compound; space group; functional; result
Sn₇Ge₃Pb₂; P3m1, No. 156; DFT (r2SCAN); "conventional cell volume 397.5 Å³; number of formula units Z 1; volume per atom 33.12 Å³"
Pb2OI2; C2/m; r²SCAN+rVV10; "unit-cell volume 674.2 Å³; number of atoms in the cell 20; volume per atom 33.71 Å³"